{"compound": "O8 Rb1 Tm1 W2", "space_group": "C2/c", "method": "HSE06 hybrid DFT", "remark": "4f levels left out", "theoretical VBM–CBM gap [eV]": 5.1}
{"compound": "Al1 C1 Mn2", "space_group": "P6₃/mmc", "method": "r2SCAN meta-GGA", "theoretical VBM–CBM gap [eV]": 0.0}
{"compound": "Ca2 Ga3 La1 Pd1 Pt2", "space_group": "Amm2", "method": "vdW-DF-cx", "theoretical VBM–CBM gap [eV]": 0.0}
{"compound": "Cd1 S1 Se1 Sn1", "space_group": "P-6m2", "method": "HSE06 hybrid DFT", "theoretical VBM–CBM gap [eV]": 0.4}
{"compound": "As1 Cu1 S2 Sc2", "space_group": "R3m", "method": "HSEsol", "theoretical VBM–CBM gap [eV]": 0.6}
{"compound": "RaMo2TeO9", "space_group": "P21", "method": "GW (G₀W₀@HSE06)", "theoretical VBM–CBM gap [eV]": 5.1}
{"compound": "ordered Cd₀.₅Zn₀.₅I₂", "space_group": "I4₁cd", "method": "r2SCAN+rVV10", "theoretical VBM–CBM gap [eV]": 2.9}
{"compound": "CaMg3Te4", "space_group": "Pm-3m", "method": "DFT-LDA", "theoretical VBM–CBM gap [eV]": 0.2}
{"compound": "Mn2 Te6 Ti1", "space_group": "C2/m", "system": "[010]–[001] shear strain: +3%", "method": "HSE06 hybrid DFT", "theoretical VBM–CBM gap [eV]": 0.0}
{"compound": "Hf1 Pb1 Se3", "space_group": "Pm-3m", "method": "r2SCAN50", "theoretical VBM–CBM gap [eV]": 2.9}
{"compound": "Ag2 O5 Pt1 Zr1", "space_group": "C2/m", "method": "r2SCAN meta-GGA", "theoretical VBM–CBM gap [eV]": 0.5}
{"compound": "O1 Ra1", "space_group": "P6₃mc", "method": "LDA+SOC", "theoretical VBM–CBM gap [eV]": 0.9}